{"compound": "Mn2S4Ti", "space_group": "Cm, No. 8", "method": "r²SCAN", "energy above hull [meV/atom]": 45, "cohesive energy [eV/atom]": 4.52, "states at Fermi level [per eV per atom]": 0.12, "unenhanced Sommerfeld coefficient [mJ/(mol K²)]": 1.89, "density [g/cm³]": 3.71}
{"compound": "HfInScZr", "space_group": "P4/nmm, No. 129", "method": "r²SCAN", "energy above hull [meV/atom]": 71, "cohesive energy [eV/atom]": 4.86, "states at Fermi level [per eV per atom]": 0.88, "unenhanced Sommerfeld coefficient [mJ/(mol K²)]": 8.28, "density [g/cm³]": 7.96, "formation energy with spin-orbit coupling [eV/atom]": -0.245}
{"compound": "C4NbZr3", "space_group": "Cmmm, No. 65", "method": "r²SCAN", "energy above hull [meV/atom]": 1, "cohesive energy [eV/atom]": 7.67, "states at Fermi level [per eV per atom]": 0.21, "unenhanced Sommerfeld coefficient [mJ/(mol K²)]": 3.92, "density [g/cm³]": 6.86}
{"compound": "CoGa2Sr", "space_group": "Cmcm, No. 63", "method": "r²SCAN", "energy above hull [meV/atom]": 169, "cohesive energy [eV/atom]": 3.33, "states at Fermi level [per eV per atom]": 0.52, "unenhanced Sommerfeld coefficient [mJ/(mol K²)]": 4.88, "density [g/cm³]": 5.77}
{"compound": "Al2GaSc9", "space_group": "P4/mmm, No. 123", "method": "r²SCAN", "energy above hull [meV/atom]": 42, "cohesive energy [eV/atom]": 4.15, "states at Fermi level [per eV per atom]": 0.72, "unenhanced Sommerfeld coefficient [mJ/(mol K²)]": 20.4, "density [g/cm³]": 3.38}
{"compound": "ScNb2Co9", "space_group": "R-3m", "method": "r²SCAN", "energy above hull [meV/atom]": 37, "cohesive energy [eV/atom]": 5.03, "states at Fermi level [per eV per atom]": 1.02, "unenhanced Sommerfeld coefficient [mJ/(mol K²)]": 29.0, "density [g/cm³]": 8.19}
{"compound": "In3Tm5", "space_group": "P63/mcm, No. 193", "method": "r²SCAN", "energy above hull [meV/atom]": 14, "states at Fermi level [per eV per atom]": 1.09, "unenhanced Sommerfeld coefficient [mJ/(mol K²)]": 20.64, "density [g/cm³]": 8.95}
{"compound": "MnRu3Ta4", "space_group": "Pmmm, No. 47", "method": "r²SCAN", "energy above hull [meV/atom]": 77, "cohesive energy [eV/atom]": 7.03, "states at Fermi level [per eV per atom]": 0.83, "unenhanced Sommerfeld coefficient [mJ/(mol K²)]": 15.68, "density [g/cm³]": 14.57, "formation energy with spin-orbit coupling [eV/atom]": -0.301}